DFT results

## Zn2Ge2AsP3 [#5]
r2SCAN results
per-axis rms displacement of Zn atoms from equilibrium at 298 K: 0.097 angstrom
per-axis rms displacement of Ge atoms from equilibrium at 298 K: 0.081 angstrom
per-axis rms displacement of As atoms from equilibrium at 298 K: 0.082 angstrom
per-axis rms displacement of P atoms from equilibrium at 298 K: 0.082 angstrom

## Fm-3m TaC(100) on P42/mnm SnO2(100)
r²SCAN+rVV10 with HSE06 band edges results
remark: this method failed a lab check: a barrier's change between two metals on one substrate
n-type Schottky barrier: -0.524 eV
p-type Schottky barrier: 3.38 eV

## Sc-Pd-Sn compound Sc2Pd5Sn [#55]
r2SCAN results
ε_2^inter(0.5 eV): 73
ε_2^inter(0.75 eV): 33
ε_2^inter(1 eV): 19
ε_2^inter(1.25 eV): 22
ε_2^inter(1.5 eV): 22
ε_2^inter(2 eV): 21

## Y3GeC [#62]
r2SCAN results
saturation magnetic polarisation J_s: 0.099 T
electron spin polarisation at ε_F: 82 %

## manganese platinum sulfide (MnPtS4) [#12]
r²SCAN+rVV10 results
strong-absorption onset (α = 10 μm⁻¹): 1.126 eV
optical reflectivity at a wavelength of 589 nm: 40.88 %
real refractive index (589 nm): 3.634
extinction coefficient κ (λ = 589 nm): 1.764
real refractive index (193 nm): 1.592
extinction coefficient κ (λ = 193 nm): 1.089

## copper nickel zirconium oxide (Cu3Ni4ZrO12) [#204]
r2SCAN results
Curie temperature (Tc): 407 K
T_MFA: 611 K
asymptotic Curie temperature: 611 K
energy span of the magnon dispersion: 508 meV

## Sc2HfCo2 [C2/c]
r2SCAN results
elastic stiffness constant C46: -7.9 GPa

## W3TaS2Se4Te2 [#156], P3m1 order with 8% unlike pairs
r²SCAN+D3(BJ) results
V/N: 21.4 Å3/atom

## palladium gallium germanide (Pd6GaGe) [#121]
r2SCAN results
bulk modulus B_0: 168 GPa

## iron ditelluride [#205], V_Fe^{0} defect, Fe-rich
r2SCAN results
formation energy before relaxation: 0.36 eV
net moment change: 3.9 μB

## SrGdAuTe2Se [Cmcm]
r²SCAN+rVV10 results
mean Bader basin volume V_Bader of Sr: 20.0 Å³
mean Bader basin volume V_Bader of Gd: 17.9 Å³
mean Bader basin volume V_Bader of Au: 25.0 Å³
mean Bader basin volume V_Bader of Te: 39.2 Å³
mean Bader basin volume V_Bader of Se: 29.3 Å³

## lead niobium oxide (PbNbO3) [#74]
r²SCAN, with independent particles results
film extinction coefficient at 248 nm: 1.26
Re(ñ) of the film at 248 nm: 3.23

## Nb-Fe-Al compound NbFeAl2 [#123]
r2SCAN results
bulk modulus B_0: 147 GPa

## palladium gallium arsenide (Pd3GaAs) [#26]
r2SCAN results
ratio of absorption cross-section to particle volume for a small sphere suspended in water at wavelengths of 400 to 700 nm: 18 μm²/μm³
ratio of absorption cross-section to particle volume for a small sphere suspended in water at wavelengths of 700 to 1350 nm: 5.0 μm²/μm³

## InHf4N3 [R3m]
r2SCAN results
V/N: 14.1 Å3/atom

## thenardite-type cadmium orthosilicate
rev-vdW-DF2 results
formation energy from the elements: -1.95 eV/atom

## bismuth ruthenium oxide (Bi2RuO5) [#14]
r²SCAN shifted to the HSE06 gap results
calculated absorption onset relative to the band gap: 0.04 eV
direct-transition absorption onset at α = 10 × 10⁴ cm⁻¹: 1.99 eV
direct optical absorption coefficient α at λ = 589 nm: 7.9 per μm
η_max of an ideal 0.5 μm thick solar cell (direct transitions only): 28.0 %

## thallium plutonium zirconium sulfide (Tl4Pu3ZrS8) [#166]
r²SCAN+rVV10 results
net spin moment: 0.00 μB/atom

## V-Mo-Pd compound VMoPd4 [#123]
r2SCAN results
mean Bader effective charge Q_B of V: 1.08 e
mean Bader effective charge Q_B of Mo: 0.74 e
mean Bader effective charge Q_B of Pd: -0.45 e

## potassium palladium selenide (K2Pd3Se4) [#69], V_Se^{0} defect, Se-rich
r2SCAN results
ΔE_f: 2.06 eV

## wurtzite-derived Mg2PN3, +1% uniaxial strain along [001], other dimensions held
r2SCAN results
lowest zone-center optical phonon frequency (negative if imaginary): 237.7 cm⁻¹
average high-frequency dielectric constant: 3.979
mean long-wavelength refractive index: 1.995

## B4N2PAs [#156], at 12 GPa
HISS results
lowest zone-center optical phonon frequency (negative if imaginary): 144.2 cm⁻¹

## Dy-Pt-Al compound DyPtAl [#62]
r2SCAN results
mean Bader basin volume V_Bader of Dy: 16.2 Å³
mean Bader basin volume V_Bader of Pt: 32.9 Å³
mean Bader basin volume V_Bader of Al: 9.2 Å³

## potassium beryllium chromium telluride (KBeCrTe3) [#63]
r²SCAN+rVV10 results
Fermi-level DOS projected onto Cr 3d orbitals (per eV per Cr atom): 0.26
Fermi-level DOS projected onto Te 5s orbitals (per eV per Te atom): 0.004
Fermi-level DOS projected onto Te 5p orbitals (per eV per Te atom): 0.17